Calculated properties

Calculations on rock-salt CaSe (Fm-3m) (on the r2SCAN+rVV10 structure) with diffusion Monte Carlo yield a cohesive energy of 4.54 eV per atom. As measured, it has a cohesive energy of 185 kcal/mol (six-coordinate structure).
Calculations on β-iron monoboride (Pnma) with r²SCAN yield a cohesive energy of 5.66 eV per atom.
With r2SCAN+rVV10, we obtain for Rb₂Zn₃(SeO₃)₄ (P2₁/c) a cohesive energy of 3.82 eV per atom.